Computed values

orthorhombic Ca3Cu2In9 (Immm) by r²SCAN -> field gradient Vzz (Cu) -0.80 ×10²¹ V/m², field gradient's asymmetry (Cu) 0.11, quadrupole coupling size (Cu) 4.28 MHz, highest NQR line (Cu) 2.14 MHz
monoclinic NaAg2ZnF6 (P2_1/c) by r²SCAN -> field gradient Vzz (Zn) 3.90 ×10²¹ V/m², field gradient's asymmetry (Zn) 0.39, quadrupole coupling size (Zn) 11.5 MHz, highest NQR line (Zn) 3.36 MHz
tetragonal Zr4PdGa (P4/mcc) by r²SCAN -> field gradient Vzz (Zr) 5.44 ×10²¹ V/m², field gradient's asymmetry (Zr) 0.62, quadrupole coupling size (Zr) 23.2 MHz, highest NQR line (Zr) 6.52 MHz, field gradient Vzz (Pd) -5.76 ×10²¹ V/m², field gradient's asymmetry (Pd) 0.00
CaAlGeF (P4/nmm) by r²SCAN -> field gradient Vzz (Ca) 1.28 ×10²¹ V/m², field gradient's asymmetry (Ca) 0.00, quadrupole coupling size (Ca) 1.26 MHz, highest NQR line (Ca) 0.270 MHz, field gradient Vzz (Al) 0.065 ×10²¹ V/m², field gradient's asymmetry (Al) 0.00
tetragonal Zr4MoPd3 (P4/mmm) by r²SCAN -> field gradient Vzz (Mo) 10.1 ×10²¹ V/m², field gradient's asymmetry (Mo) 0.00, quadrupole coupling size (Mo) 5.35 MHz, highest NQR line (Mo) 1.61 MHz
CsCu2TcBr8 (C2/m) by r²SCAN+U+rVV10 -> field gradient Vzz (Cs) 6.58 ×10²¹ V/m², field gradient's asymmetry (Cs) 0.16, quadrupole coupling size (Cs) 0.545 MHz, highest NQR line (Cs) 0.117 MHz, field gradient Vzz (Cu) -1.90 ×10²¹ V/m², field gradient's asymmetry (Cu) 0.94
tetragonal Ba3Ru2O7 (I4/mmm) by r²SCAN -> field gradient Vzz (Ru) -2.36 ×10²¹ V/m², field gradient's asymmetry (Ru) 0.00, quadrupole coupling size (Ru) 26.3 MHz, highest NQR line (Ru) 7.88 MHz
KSn2VBr8 (P-1) by r²SCAN+U+rVV10 -> field gradient Vzz (K) -1.66 ×10²¹ V/m², field gradient's asymmetry (K) 0.63, quadrupole coupling size (K) 2.42 MHz, highest NQR line (K) 1.29 MHz, field gradient Vzz (Sn) -7.11 ×10²¹ V/m², field gradient's asymmetry (Sn) 0.24